Simulation summary

Compound & Symmetry & Method & Unit cell volume [Å³] & Number of formula units Z & Volume per atom [Å³] \\
\hline
TaS$_5$ & Cmcm, No. 63 & rev-vdW-DF2 & 502.3 & 4 & 20.93 \\